compound & space group & method & result \\
\hline
Ge2 Pb5 Sn1 & R3m & PBEsol & volume of the conventional unit cell (hexagonal axes) 853.1 Å³; number of atoms in the cell 24 \\
Al1 Na1 Nb2 O6 & P4/mmm & MACE-MPA-0 (machine-learned potential) & volume of the conventional unit cell 131.0 Å³; number of atoms in the cell 10 \\
B4 Hf1 Mo1 & Immm & MACE-MPA-0 (machine-learned potential) & volume of the conventional unit cell (Z = 2) 112.4 Å³ \\
N1 S3 Y4 & I4/mmm & r2SCAN & volume of the conventional unit cell 314.9 Å³; number of formula units Z 2 \\
Ag1 Cd2 In1 Se4 & I-42m & r2SCAN & volume of the conventional unit cell (Z = 2) 455.4 Å³ \\
Co2 La1 Si2 Zr1 & P-3m1 & SevenNet-l3i5 (machine-learned potential) & volume of the conventional unit cell (6 atoms) 106.1 Å³ \\
Ga2 O6 Sr1 Ti1 & R32 & PBEsol & volume of the conventional unit cell (hexagonal axes) 326.7 Å³; number of atoms in the cell 30 \\
Cu2 La2 Ni15 & R-3m & r2SCAN & volume of the conventional unit cell (hexagonal axes) 731.9 Å³; number of formula units Z 3 \\
Hf3 La4 O12 & R-3 & PBEsol & volume of the conventional unit cell (hexagonal axes, 57 atoms) 764.5 Å³ \\
Ge1 S2 Sn1 & C2/m & PBEsol & volume of the conventional unit cell 343.1 Å³; number of atoms in the cell 16 \\
C5 Ge3 Pb1 Si4 Sn3 & Pm & r2SCAN & volume of the conventional unit cell 277.5 Å³; number of formula units Z 1 \\
Ag1 Cu5 & P2/m & r2SCAN & volume of the conventional unit cell (Z = 1) 74.65 Å³; volume per atom 12.44 Å³ \\
La5 Sb8 Y3 & R-3m & PBEsol & volume of the conventional unit cell (hexagonal axes) 1521 Å³; number of formula units Z 3 \\
Cd3 Se2 Te4 Zn3 & Cm & Stillinger-Weber (force field) & volume of the conventional unit cell (24 atoms) 695.2 Å³ \\
C1 Mo1 N1 Zr1 & P-6 & MACE-MPA-0 (machine-learned potential) & volume of the conventional unit cell (12 atoms) 143.3 Å³; volume per atom 11.94 Å³ \\
Mo4 Ta1 W3 & Pmmm & PET-OMat-S (machine-learned potential) & volume of the conventional unit cell 129.5 Å³; number of atoms in the cell 8 \\